Calculated properties

When CdI2-type MgI₂ is calculated with CHGNet 0.3.0+D3(BJ) (machine-learned potential), the unit cell volume (3 atoms) is 99.48 Å³. We ran r2SCAN+rVV10 on Nb₂CSe₂ (space group R3̄m) and found that its unit cell volume (hexagonal axes, Z = 3) is 260.7 Å³. When Cd₃Hg₂S₅ (space group Imm2) is calculated with DFT (PBEsol), the unit cell volume is 501.9 Å³, the number of atoms in the cell is 20 and the volume per atom is 25.10 Å³. When Ba₂ZrTiO₆ (space group Pmm2) is calculated with PET-MAD-S 1.6 (machine-learned potential), the unit cell volume is 139.7 Å³, the number of atoms in the cell is 10 and the volume per atom is 13.97 Å³. When BAlAsSb (space group P3m1) is calculated with DFT (PBE), the unit cell volume is 84.26 Å³ and the number of atoms in the cell is 4. We ran EAM (force field) on hexagonal close-packed Pt and found that its unit cell volume (2 atoms) is 30.15 Å³. We ran r2SCAN meta-GGA on LaFe₆Al₆ (space group Immm) and found that its unit cell volume (Z = 2) is 384.3 Å³ and its volume per atom is 14.78 Å³. When In₃AlO₆ (space group R3) is calculated with DFT (PBE), the unit cell volume (hexagonal axes) is 365.0 Å³ and the number of atoms in the cell is 30. We ran r2SCAN meta-GGA on Ti₂ReIr (space group P4/mmm) and found that its unit cell volume is 59.48 Å³ and its number of formula units Z is 1. When cubic perovskite LaGaO₃ is calculated with DFT (PBEsol), the unit cell volume (Z = 1) is 57.79 Å³. We ran MACE-MPA-0 (machine-learned potential) on Na2ZrSeO6 (space group R-3) and found that its unit cell volume (hexagonal axes) is 349.4 Å³, its number of atoms in the cell is 30 and its volume per atom is 11.65 Å³. When CsK₂VBr₈ (space group P2/m) is calculated with r2SCAN+rVV10, the unit cell volume (Z = 1) is 371.8 Å³.